KAgPb2 (Cmcm) by r²SCAN → number of electrons in occupied 6p states per Pb atom 2.7, E_F-referenced center of mass of the occupied Pb 6p partial DOS -2.17 eV
tetragonal Cu3Co4Si (I4/mmm) by PET-OMat-S (machine-learned potential) → ΔE_f 0.02 eV per atom
monoclinic K3PaO4 (P2/c) by r²SCAN → VB1–VB2 splitting 0.00 eV
LiAgTcCl6 (P-31c) by r²SCAN → electron density-of-states effective mass 7.5 m₀, CB effective density of states at 300 K 5.2e+20 cm^-3, energy of the next same-spin conduction band above the lowest conduction band 0.00 eV, hole effective mass m_p* 2.6 m₀, m*_DOS,h 2.4 m₀, effective DOS N_v (T = 300 K) 9.3e+19 cm^-3
monoclinic KSnH (P2_1/m) by r²SCAN with spin–orbit coupling → energy separation of the spin-split valence bands 0.00 meV, k-linear spin-splitting coefficient of the valence band 0.00 eV Å, conduction-band spin splitting 0.00 meV, SOC-induced spin-splitting parameter α (conduction band) 0.00 eV Å
tetragonal Pd4Ag3Ga (I4/mmm) by r²SCAN → small-sphere absorption in water over the 400–700 nm range 21 μm²/μm³, small-sphere absorption in water over the 700–1350 nm range 5.0 μm²/μm³
film of Nb0.7Zr0.3O2.01N0.22 on GaN by dielectric-dependent PBE0 (remark: a learned potential made the glass) → theoretical forbidden gap width of the dielectric 4.305 eV
Sr (R-3m) by r²SCAN → interband ε_2 at 0.5 eV 34, interband ε_2 at 0.75 eV 36, interband ε_2 at 1 eV 21, interband ε_2 at 1.25 eV 19, interband ε_2 at 1.5 eV 15, interband ε_2 at 2 eV 8.2
monoclinic GeBiSe (C2/m) by B3PW91 (remark: doubtful) → theoretical E_g (direct) 0.945 eV
P-43m Cu3NbS4(110) deposited on I-42d CuGaSe2(110) by r²SCAN+rVV10 → shortest nearest-neighbour distance across the interface 2.30 Å
SnSbAs2 (Cm) by r²SCAN+rVV10 → incompressibility 54 GPa
tetragonal CuAlTe2 (I-42d), conduction electrons by r²SCAN with spin–orbit coupling → largest ratio of power factor to scattering time at 300 K with a thermopower of at least 100 μV/K in magnitude 28 ×10¹⁰ W/(m K² s)
monoclinic PtI3 (C2/c) by r²SCAN+rVV10 → elastic constant C11 29.1 GPa, elastic constant C12 11.5 GPa, elastic constant C13 13.9 GPa, elastic constant C22 39.5 GPa, elastic constant C23 18.0 GPa, elastic constant C33 56.6 GPa
EuCu3Se3 (R-3) by r²SCAN → ΔE_f -0.80 eV per atom
RbReO4 (I41/a), Mo substituting for Re, 1 in 8 by r²SCAN → length of lattice vector a 5.896 Å, cell length c 12.97 Å, mean dopant–neighbour distance over the 4 closest atoms 1.772 Å, change in average atomic volume 0.074 %
RbKAuI (R3m) by HSE → theoretical minimum direct band gap 3.43 eV, theoretical band-gap energy (incl. SOC) 3.25 eV, theoretical smallest direct gap including spin–orbit coupling (SOC) 3.37 eV
tetragonal MgYAgAu (I4/mmm) by OFR2 → ΔE_f -0.49 eV per atom
NiV5(PO4)6 (P1) by r²SCAN+U shifted to the HSE06 gap → theoretical absorption onset relative to the band gap 0.01 eV, direct absorption edge (α = 10 μm⁻¹) 0.70 eV, direct optical absorption coefficient α at λ = 589 nm 0.81 per μm, limiting efficiency of a 0.5-micrometre-thick solar cell based on the direct absorption spectrum 15.0 %
tetragonal BaMnSnBi (I4/mmm) by r²SCAN+rVV10 → ΔE_f -0.53 eV per atom
monoclinic Ca2AuGe2 (C2/m) by r²SCAN → intensity reflection coefficient at 450 nm 49 %, intensity reflection coefficient at 550 nm 44 %, intensity reflection coefficient at 633 nm 43 %, intensity reflection coefficient at 650 nm 43 %
tetragonal Au2HgSiTe4 (I-42m) by r²SCAN → minimum optical phonon frequency ω_min at the Γ point (imaginary modes negative) 10.16 cm^-1
tetragonal GdGa2Sb (P4/mmm) by HSE → density of electronic states g(E) within roughly 0.2 eV on either side of the Fermi level 0.269 states/eV per atom, spin polarisation of the electronic states near the Fermi level -13.67 %, maximum local spin moment 6.902 μ_B
rhombohedral CaMgP2Se6 (R3) by r²SCAN+rVV10 and r²SCAN → maximum squared thickness-shear coupling factor 0.3 %, largest thin-film piezoelectric coefficient e_31,f 0.10 C/m2, max. energy harvesting FoM 0.13 GPa
tetragonal LaNiRhIn2 (P4/nmm) by r²SCAN → number of electrons in occupied 4d states per Rh atom 8.4, E_F-referenced center of mass of the occupied Rh 4d partial DOS -2.28 eV, number of electrons in occupied 5s states per In atom 1.2, E_F-referenced center of mass of the occupied In 5s partial DOS -5.86 eV, number of electrons in occupied 5p states per In atom 2.1, E_F-referenced center of mass of the occupied In 5p partial DOS -2.53 eV